First-principles data

1. Tl2Ta2Si3O12 (P213, cubic): DFT-r2SCAN magnetic moment 0.00 μB per formula unit
2. Ti8C2N3 (C2/m, monoclinic): DFT-r2SCAN magnetic moment 0.00 μB per formula unit